Task: estimate the r2SCAN result for TaHf₂LuO₈ in C2.
Answer: cell volume (Z = 2) 275.5 Å³

Q: What does r2SCAN+rVV10 give for AuKBr₃ in C2/m?
A: The cell volume (Z = 4) is 626.4 Å³.

Q: What does mBEEF give for L12 Pt₃Fe in Pm-3m (remark: not the ground state)?
A: The cell volume is 56.57 Å³, the number of formula units Z is 1 and the volume per atom is 14.14 Å³.

Q: What does rigid-ion Morse (force field) give for SnGeO₄ in Pmn2₁?
A: The cell volume is 127.7 Å³ and the number of formula units Z is 2.

Task: estimate the SOGGA result for RhMg₂Sr in Cmcm.
Answer: cell volume 377.8 Å³ and number of formula units Z 4

Task: estimate the PBEsol result for Cu₂AuZn₅ in I4/mmm.
Answer: cell volume (Z = 2) 215.7 Å³

Task: estimate the PBE+D3(BJ) result for Al₂SeS in P-6m2.
Answer: cell volume (8 atoms) 183.0 Å³

Q: What does PBE+D3(BJ) give for CuSnO2 in P4mm?
A: The cell volume (4 atoms) is 61.32 Å³ and the volume per atom is 15.33 Å³.

Task: estimate the r2SCAN+rVV10 result for Sn₇Ni₂Ca₃ in Cmmm.
Answer: cell volume 571.4 Å³ and number of formula units Z 2

Task: estimate the r2SCAN+D3(BJ) result for MoSSe in Cm.
Answer: cell volume 229.9 Å³, number of atoms in the cell 12 and volume per atom 19.16 Å³

Q: What does r2SCAN give for Nb₃N₄ in P6₃/m?
A: The cell volume is 478.4 Å³, the number of atoms in the cell is 42 and the volume per atom is 11.39 Å³.

Task: estimate the PBE result for Cr₂WNbN₂ in P4mm.
Answer: cell volume (6 atoms) 65.93 Å³